Computed values

According to rVV10, a P substitutional on S (site 3 of 4) in NbWS2Se2 in Cm, #8 (substituted fraction x = 1/8) (remark: doubtful: it relaxed to a cell whose proportions differ from the given one's by over 8%) has a density of states within about 0.4 eV of the Fermi level of 0.501 states/eV per atom.